HfZrSn2As2 (space group I-4m2) was studied in DFT-PBEsol, where its unit-cell volume (48 atoms) equals 1007 Å³ and its volume per atom equals 20.99 Å³.
Within MACE-MPA-0 (machine-learned potential), Cu3ZnO4 (space group Imm2) is found to have a unit-cell volume of 179.5 Å³ and a number of formula units Z of 2.